DFT results

triclinic Al6AsN2P2Sb [#1]
functional: r2SCAN
formation energy: -0.67 eV per atom

hexagonal InS [#194]
functional: strained cells' levels (r²SCAN, without spin-orbit coupling)
holes' deformation potential: 2.6 eV